Calculated properties

Calculations on Rb4CaNi3F12 (R-3m) with PBE+U yield a unit cell volume (hexagonal axes) of 977.4 Å³ and a number of formula units Z of 3. With DFT (LDA), we obtain for NbPt₄ (I4/m) a unit cell volume of 150.7 Å³ and a number of atoms in the cell of 10. Calculations on La₂CoTcO₆ (P2₁/c) with r2SCAN+U yield a unit cell volume of 252.8 Å³ and a number of formula units Z of 2. Calculations on Pd5Si (Cmmm) with DFT-PBEsol yield a unit cell volume of 172.0 Å³ and a number of formula units Z of 2.